Calculated properties

According to HSE06, the Nb–C complex (Nb$_{Zr}$–C$_{O}$) in baddeleyite (ZrO$_2$) (remark: C_O–Nb_Zr(+7) may not be converged) has a metastable (7+/6+) transition level above the valence band of 2.71 eV and a metastable (7+/6+) transition level below the conduction band of 2.49 eV.
At the HSE06 level, the O–Si complex (O$_{i}$–Si$_{Y}$) in cubic Y$_2$O$_3$ shows a metastable (2+/1+) double donor level above the valence band of 0.71 eV, a metastable (2+/1+) double donor level below the conduction band of 4.95 eV, a metastable (1-/2-) double acceptor level above the valence band of 5.55 eV, a metastable (1-/2-) double acceptor level below the conduction band of 0.11 eV, a metastable (2-/3-) triple acceptor level above the valence band of 4.99 eV and a metastable (2-/3-) triple acceptor level below the conduction band of 0.67 eV.